Simulation summary

Q: What does r2SCAN+rVV10 give for Zn(IO$_{3}$)$_{2}$·2H$_{2}$O in P$\bar{1}$?
A: The elastic stiffness constant C$_{44}$ is 30.9 GPa, the elastic stiffness constant C$_{55}$ is 32.2 GPa, the elastic stiffness constant C$_{66}$ is 17.1 GPa, the elastic stiffness constant C$_{14}$ is -0.4 GPa, the elastic stiffness constant C$_{15}$ is 0.2 GPa and the elastic stiffness constant C$_{16}$ is -2.0 GPa.